First-principles data

* orthorhombic La4PdAu3 (space group Pmm2): r2SCAN meta-GGA intraband plasma frequency 3.86 eV, square root of the mean-square Fermi velocity 4.34 ×10⁵ m/s, ρ·λ 15.2 ×10⁻¹⁶ Ω m², minimum plasma frequency 3.48 eV, maximum plasma frequency 4.17 eV, best-axis ρλ 13.8 ×10⁻¹⁶ Ω m²
* monoclinic In2GaP2As (space group Cm), (010) surface plane, film thickness 6.1 Å: HSE06 hybrid DFT surface energy γ 0.69 J/m2
* CrPSeS3 (space group C2/m), at 300 K: r2SCAN+rVV10 κ_L along a in a single 100 nm grain 7.9 W/(m K), b-axis lattice thermal conductivity of a single 100 nm grain 5.3 W/(m K), lattice thermal conductivity along the c axis within a single 100 nm grain 0.97 W/(m K)
* α-Rh2As: MACE-MPA-0 (machine-learned potential) formation enthalpy -0.48 eV atom⁻¹